DFT results

crystal	symmetry	case	functional	result
C1 N2 O1 Sn2	Pccn	(001) surface plane, top layer a half layer of O, then N	r2SCAN meta-GGA	out-of-plane displacement of outer oxygen atoms (positive away from the slab centre) 0.01 angstrom
C3 Ti2 V2	C2/m	(311̄) surface plane, top layer V, then Ti₂C₃	r2SCAN meta-GGA	out-of-plane displacement of outer vanadium atoms (positive away from the slab centre) -0.26 angstrom
Bi3In3S8	R-3m	(10-11) surface, ending in half a plane of Bi over In	r2SCAN+rVV10	out-of-plane displacement of outer bismuth atoms (positive away from the slab centre) -0.37 angstrom
rhombohedral K₂Sn₂O₃	-	(011̄2) surface plane, top layer a half layer of K₂O, then Sn₂O₂	r2SCAN meta-GGA	out-of-plane displacement of outer potassium atoms (positive away from the slab centre) -0.11 angstrom; out-of-plane displacement of outer oxygen atoms (positive away from the slab centre) -0.11 angstrom